First-principles data

According to r²SCAN+SOC, conduction electrons in Hf7ZrO16 [I-4m2] has a Seebeck coefficient α for a doping density of 1e+18/cm³ at 600 K of -700 μV/K, a Seebeck coefficient α for a doping density of 1e+19/cm³ at 600 K of -502 μV/K, a Seebeck coefficient α for a doping density of 1e+20/cm³ at 600 K of -308 μV/K and a Seebeck coefficient α for a doping density of 1e+21/cm³ at 600 K of -131 μV/K.